Simulation summary

We ran hybrid DFT (HSE06) on Na2BiIO6 in Fm-3m and found that its unit cell volume (40 atoms) is 563.9 Å³.

We ran DFT (r2SCAN) on Mg<sub>4</sub>Pt<sub>5</sub>ZnGe<sub>5</sub> in No. 62 and found that its volume of the conventional unit cell (60 atoms) is 1016 Å³.

We ran DFT (r2SCAN) on PdGa5 in I4/mcm and found that its volume of the unit cell (24 atoms) is 410.4 Å³.

We ran DFT (r2SCAN) on CdSO4 in I-42m and found that its unit cell volume is 142.9 Å³ and its number of atoms in the cell is 12.

We ran r2SCAN+rVV10 on Al<sub>2</sub>GeS in No. 122 and found that its volume of the unit cell is 347.6 Å³ and its number of formula units Z is 4.

We ran DFT-PBE on L12 YPt<sub>3</sub> in No. 221 and found that its unit-cell volume (Z = 1) is 70.03 Å³ and its volume per atom is 17.51 Å³.

When Zn<sub>3</sub>S<sub>2</sub>Se in No. 119 is calculated with MACE-MPA-0 (machine-learned potential), the unit cell volume (Z = 2) is 256.0 Å³.

We ran rVV10 on Sb2SeTe2 in P21/m and found that its volume of the conventional unit cell is 324.4 Å³ and its number of atoms in the cell is 10.

When ScOs2 in P63/mmc is calculated with DFT-PBEsol, the unit cell volume (Z = 4) is 195.2 Å³.

We ran r2SCAN+U+rVV10 on Fe(AsF<sub>6</sub>)<sub>2</sub>F in No. 62 and found that its conventional cell volume is 848.6 Å³ and its number of atoms in the cell is 64.

When Ca<sub>6</sub>AgAuGa<sub>4</sub> in No. 139 is calculated with HSEsol, the unit cell volume is 575.7 Å³ and the number of formula units Z is 2.

We ran r2SCAN+rVV10 on Pb6As2S11 in P-3 and found that its unit cell volume (19 atoms) is 554.0 Å³.

When Cd<sub>2</sub>AsPSe<sub>6</sub> in No. 146 is calculated with MACE-MPA-0+D3(BJ) (machine-learned potential), the volume of the unit cell (hexagonal axes) is 755.8 Å³ and the number of formula units Z is 3.

When InAlO<sub>3</sub> in No. 62 is calculated with hybrid DFT (HSE06), the unit cell volume is 236.8 Å³ and the number of atoms in the cell is 20.

When CdZn<sub>6</sub>Se<sub>3</sub>Te<sub>4</sub> in No. 160 is calculated with PET-OMat-S (machine-learned potential), the unit cell volume (hexagonal axes) is 1170 Å³, the number of atoms in the cell is 42 and the volume per atom is 27.85 Å³.

We ran DFT (r2SCAN) on Cs<sub>2</sub>PbSi in No. 110 and found that its cell volume V is 2798 Å³ and its number of formula units Z is 16.